Simulation summary

formula; space group; system; functional; remark; result
Al2Pd8Mg; Immm; -; DFT (r2SCAN); -; incompressibility 152 GPa
Pt4Zn3Ga; I4/mmm; -; DFT (r2SCAN); -; DOS(EF) (with SOC) 0.20 per eV per atom
DyKS2; R-3m; sulfur vacancy defect; hybrid DFT (HSE06); "further charges may be stable; 4f levels left out"; "(+2/+1) CTL above the VBM 1.99 eV; (+2/+1) CTL below the CBM 1.23 eV; (+1/0) CTL above the VBM 2.86 eV; donor ionization energy (+1/0) 0.36 eV"
Ti6CN; C2/m; -; DFT (r2SCAN); -; "optical reflectivity R at 450 nm 48 %; optical reflectivity R at 550 nm 49 %; optical reflectivity R at 633 nm 51 %; optical reflectivity R at 650 nm 52 %"
ordered Mg0.4Zn0.6; Fdd2; -; DFT (r2SCAN); -; "width of the photon-energy range with hyperbolic dispersion 0.00 eV; average interband ε₂ between 800 and 2500 nm 89"
GaNiNd; Pnma; -; DFT (r2SCAN); -; ρλ along the worst axis 22.7 ×10⁻¹⁶ Ω m²
PbBi2Te4 on WSi2N4; -; -; r2SCAN+rVV10; -; "E_bind 16.2 meV Å⁻²; interlayer distance d 3.53 Å; interlayer dipole step 0.147 eV"
RbSrBiO3; P213; -; DFT (r2SCAN); -; cell volume per atom 22.4 Å^3/atom